{"compound": "HfO2", "space_group": "Pca21", "system": "Si on Hf's site next to a vacancy of Hf", "method": "HSE06", "remark": "Si_Hf–v_Hf(-4) may not be converged; v_Hf(-4) may not be converged; v_Hf can rearrange into a lower defect", "pair binding energy (E_F = E_v + E_g/2, > 0 is attractive) [eV]": 1.41, "pair binding energy (n-type limit, E_F = E_c, > 0 is attractive) [eV]": -0.73}
{"compound": "m-zirconium dioxide", "system": "N_O–F_i center", "method": "r2SCAN", "remark": "N_O–F_i(0) can rearrange into a lower defect; N_O–F_i can rearrange into a lower defect; F_i can rearrange into a lower defect", "pair binding energy ((N_O–F_i)[0] formed from N_O[+1] + F_i[-1], > 0 is attractive) [eV]": 1.43}
{"compound": "HZO (HfZrO4)", "space_group": "Pc", "system": "La_Hf–Mg_Hf center, an ordered alloy", "method": "PBE0", "remark": "the host may rearrange around Mg_Hf(0)", "pair binding energy ((La_Hf–Mg_Hf)[-1] formed from La_Hf[-1] + Mg_Hf[0], > 0 is attractive) [eV]": 1.20}
{"compound": "4H-silicon carbide", "space_group": "P6_3mc", "system": "Si_C–V_C center", "method": "HSE06", "remark": "Si_C–v_C can rearrange into a lower defect", "pair binding energy (p-type limit, E_F = E_v, > 0 is attractive) [eV]": 0.33, "pair binding energy (E_F = E_v + E_g/2, > 0 is attractive) [eV]": 1.25, "pair binding energy (neutral pair from neutral constituents, > 0 is attractive) [eV]": 1.52}
{"compound": "beta-Ga2O3", "space_group": "C2/m", "system": "Li on Ga's site next to Ti on Ga's site", "method": "HSE06", "pair binding energy (Fermi level at the host's own trapped hole's level, > 0 is attractive) [eV]": 0.00, "pair binding energy (E_F = E_v + E_g/2, > 0 is attractive) [eV]": 1.29, "pair binding energy (n-type limit, E_F = E_c, > 0 is attractive) [eV]": 0.63, "pair binding energy (neutral pair from neutral constituents, > 0 is attractive) [eV]": 3.04}
{"compound": "α-Al2O3", "space_group": "R-3c", "system": "Ca on Al's site next to Ga on Al's site", "method": "HSE06", "pair binding energy (p-type limit, E_F = E_v, > 0 is attractive) [eV]": -0.04, "pair binding energy (E_F = E_v + E_g/2, > 0 is attractive) [eV]": 0.02, "pair binding energy (neutral pair from neutral constituents, > 0 is attractive) [eV]": 0.07}